DFT results

YCa14Ba (space group #38) was studied in r2SCAN meta-GGA, where its unit cell volume (32 atoms) equals 1392 Å³.